Calculated properties

Sc₂MnFeSi₂C (Cm, monoclinic) by r2SCAN -> ⟨V_Bader⟩(Sc) 10.6 Å^3, ⟨V_Bader⟩(Mn) 12.2 Å^3, ⟨V_Bader⟩(Fe) 12.8 Å^3, ⟨V_Bader⟩(Si) 19.5 Å^3, ⟨V_Bader⟩(C) 13.3 Å^3
Sc2CoAuC (P4/mmm) by r2SCAN -> bare plasma frequency ωpl 3.23 eV, Fermi-surface rms average of vF 3.70 ×10⁵ m/s, figure of merit ρ0λ 19.6 ×10⁻¹⁶ Ω m², minimum plasma energy ħω_p 3.09 eV, largest principal plasma frequency 3.29 eV, electrical resistivity times electron mean free path (ρ·λ) for transport along the best axis 19.5 ×10⁻¹⁶ Ω m²
YHfAl (P4/nmm, tetragonal) by r2SCAN -> zz component of the Al electric-field-gradient tensor in its principal axis system -0.31 ×10²¹ V/m², EFG asymmetry (Al) 0.00, absolute value of eQV_zz/h at the aluminum nucleus 1.09 MHz, highest zero-field quadrupole resonance frequency of the Al nuclei 0.326 MHz
TlNiAu₂O₆ (C2/c, monoclinic) by r²SCAN+U -> theoretical direct band gap 0.64 eV, theoretical E_gap with SO coupling 0.35 eV
NbPt₂Cu (P4/mmm, tetragonal) by r2SCAN -> worst-axis resistivity scaling figure of merit ρ0 × λ 10.8 ×10⁻¹⁶ Ω m²
LiPF6 (Fm-3m) by PBEsol (remark: without LO-TO splitting) -> highest Γ-point phonon frequency 801 cm^-1
LiP₄N₇ (Pmn2₁, orthorhombic) by r2SCAN -> mean Bader charge on lithium atoms 0.91 e, mean Bader charge on phosphorus atoms 3.63 e, mean Bader charge on nitrogen atoms -2.21 e
CaMgAg (Pnma) by r2SCAN -> bare plasma frequency ωpl 4.72 eV, Fermi-surface rms average of vF 6.43 ×10⁵ m/s, figure of merit ρ0λ 15.3 ×10⁻¹⁶ Ω m², minimum plasma energy ħω_p 4.30 eV, largest principal plasma frequency 5.13 eV, electrical resistivity times electron mean free path (ρ·λ) for transport along the best axis 12.9 ×10⁻¹⁶ Ω m²
W(111)/SnO monolayer junction by r²SCAN+rVV10 (remark: the sheet didn't stay whole) -> unrelaxed W_sep 2.520 J/m², interfacial spacing 2.027 angstrom, contact work function 4.209 eV
Li3MgPt4Te4 (P-43m) by r²SCAN+rVV10 -> volume per atom 19.8 Å³ per atom
Cr(110) on Al-ended Ti2AlN(0001) (211 MAX structure) by r²SCAN+rVV10 -> interfacial work of separation 3.60 J/m², work of adhesion (lesser of the work of separation and twice the metal surface energy) 3.60 J/m², contact angle θ 81 degrees, interfacial separation 2.20 angstrom
IrGe2 (Fm-3m) by r2SCAN -> formation enthalpy -0.24 eV atom⁻¹
KTl₂In₃Br₆ (C2/m, monoclinic) by r²SCAN+rVV10 -> centroid of the occupied In 5s PDOS (E_VBM = 0) -2.54 eV, per-atom electron population of the occupied In(5p) states 0.9, per-atom electron population of the occupied Br(4p) states 5.4, centroid of the occupied Br 4p PDOS (E_VBM = 0) -2.43 eV
Sr3Cr2S6 (R-3c) by r2SCAN (remark: without scattering by spins) -> r2SCAN phonon thermal conductivity in the a direction at 300 K from Boltzmann transport theory 1.82 W/(m K), b-axis lattice thermal conductivity at 300 K from the Boltzmann transport equation with r2SCAN 1.82 W/(m K), lattice thermal conductivity along the c axis at 300 K (BTE, r2SCAN) 2.96 W/(m K), lattice contribution to the thermal conductivity at 300 K (directional average, single isotope per element, r2SCAN + BTE) 2.21 W/(m K), LTC in the direction of easiest heat flow at 300 K from the phonon Boltzmann equation at the r2SCAN level 2.96 W/(m K)
Tl₂MnGaSe₄ (I-4, tetragonal) by r²SCAN+rVV10 shifted to the HSE06 gap -> theoretical onset–gap separation (E_onset − E_gap) 0.15 eV, E_onset (direct absorption, α = 10/μm) 0.87 eV, absorption coefficient at 589 nm from direct transitions 12 per μm, η_max of an ideal 0.5 μm thick solar cell (direct transitions only) 18.9 %
K₂TeO₂F₄ (I4/m, tetragonal) by r2SCAN -> formation enthalpy -2.23 eV atom⁻¹
Pm-3m TmIn3(111) on P63/mmc NbSe2(0001) by r²SCAN+rVV10 -> interfacial work of separation 1.04 J/m², shortest distance across the interface 2.84 angstrom, work function of TmIn₃ minus that of NbSe₂ -1.64 eV
ErRh3B2 (P6/mmm) by r2SCAN -> ε″ (interband, 0.5 eV) 48, ε″ (interband, 0.75 eV) 37, ε″ (interband, 1 eV) 28, ε″ (interband, 1.25 eV) 25, ε″ (interband, 1.5 eV) 25, ε″ (interband, 2 eV) 15
(011)-oriented K₂Mn₂Si₃O₉ surface (Pc, monoclinic) by r2SCAN (remark: may be polar) -> surface energy γ 0.89 J/m²
Ba₃₅GdGe₁₆O₄ (Pm, monoclinic) by r²SCANh -> theoretical electronic band gap 0.30 eV
(110)-oriented Ti₄InN surface (Cmcm, orthorhombic) by r2SCAN -> surface energy γ 1.78 J/m²
ZrO₂ (C2/m, monoclinic) by r2SCAN (remark: without LO-TO splitting) -> highest Γ-point phonon frequency 769 cm^-1 [lab value: ZrO2 (monoclinic, P21/c): highest zone-centre phonon 757 cm⁻¹ (highest Raman-active mode, Raman spectroscopy)]
pyrite FeS₂ by B3LYP -> net magnetic moment μ 0.00 μ_B/atom
PbBe₁₅O₁₆ (P3, trigonal) by r2SCAN -> shear modulus G 111 GPa, elastic modulus (E) 274 GPa
Cu2HgSnTe3.6S0.4 (I-42m), random alloy by HSE06 -> energy gap to the conduction band edge at the zone-boundary point k = (0.5, 0.5, 0) 0.47 eV
Ta₂VO₆ (P-31m, trigonal) by r²SCAN+U (remark: has imaginary modes; without LO-TO splitting) -> highest Γ-point phonon frequency 735 cm^-1
Sr₀.₅Pb₀.₅Zr₀.₇₅Ti₀.₂₅O₃/AgTaO₃ heterojunction, (001) orientation, at the in-plane lattice constant of NdScO₃ by a dielectric-dependent hybrid + spin-orbit coupling -> VBO (Sr₀.₅Pb₀.₅Zr₀.₇₅Ti₀.₂₅O₃ relative to AgTaO₃) 0.375 eV, theoretical band gap Eg of Sr₀.₅Pb₀.₅Zr₀.₇₅Ti₀.₂₅O₃ 3.403 eV, theoretical band gap Eg of AgTaO₃ 3.193 eV
Cu₁₀CoNi (I4/mmm, tetragonal) by PET-OMat-S (machine-learned potential) -> min. optical phonon freq. at Γ (imag. as negative) 88.41 cm^-1
chalcopyrite ZnSiP2 (I-42d), at 5 GPa by MACE-MPA-0 (machine-learned potential) -> volume per atom 18.7 Å³ per atom
BaZnIn2Sn (I4mm) by PBEsol + spin-orbit coupling -> resistivity at 300 K with current parallel to a 25 μΩ-cm, ρc(300 K) 56 μΩ-cm
MnNi₂Pt₈ (C2/m, monoclinic) by r2SCAN -> mean Bader charge on manganese atoms 1.11 e, mean Bader charge on nickel atoms 0.50 e, mean Bader charge on platinum atoms -0.27 e
AuPb₂ (I4/mcm, tetragonal) by r2SCAN -> CIE L* 86, CIE a* -1, CIE 1976 b* coordinate -1, C*ab 1